Simulation summary

Nb6FeAs2 in P-62m | r²SCAN | volume dependence of the magnetic moment, ∂ln m/∂ln V: 9.19 | bulk modulus B: 189 GPa
Zr6CrAs2 in #189 | r²SCAN | volume dependence of the magnetic moment, ∂ln m/∂ln V: 2.34 | bulk modulus B: 110 GPa